DFT results

When monoclinic N3 P1 Si1 (Cc) is calculated with r²SCAN, the average electron effective mass is 0.61 m₀.

We ran HLE17 on orthorhombic Cs1 Ga1 Te2 (Ama2) (+1.5% [100]/[001] shear strain) and found that its average electron effective mass is 1.15 m₀.

When monoclinic Ir1 P1 Sb1 (P21/c) (+1.6% (001) biaxial strain) is calculated with TASK (remark: doubtful), the average electron effective mass is 0.41 m₀.

When CaSn(PO4)2 (C2/m) is calculated with r²SCAN, the average electron effective mass is 0.70 m₀.

When monoclinic Br4 Cl2 Na1 Rb1 Te1 (C2) is calculated with DFT-LDA, the average electron effective mass is 0.90 m₀.

We ran r2SCAN+rVV10 on Tl2ZrS3 (P21/m) and found that its average electron effective mass is 1.20 m₀.

We ran GGA-PBEsol on RbCsI2S6 (Pm) (remark: doubtful: the gap is so narrow that the bands may be inverted) and found that its average electron effective mass is 0.21 m₀.

When tetragonal Se4 V1 Y1 (I41/a) is calculated with revTPSS, the average electron effective mass is 1.35 m₀.